Formula, Space group, Functional, Result
FeRh2Si, "Cmcm, orthorhombic", r²SCAN, ρλ along the worst axis 26.7 ×10⁻¹⁶ Ω m²; spin polarization of the current 57 %
Pd7Zr3, "C2/m, monoclinic", r²SCAN, ρλ along the worst axis 70.1 ×10⁻¹⁶ Ω m²
SrK8Te6, "I-42m, tetragonal", r2SCAN+rVV10, ρλ along the worst axis 335 ×10⁻¹⁶ Ω m²
Nb4KO5F, "P4/mmm, tetragonal", r²SCAN, ρλ along the worst axis 189 ×10⁻¹⁶ Ω m²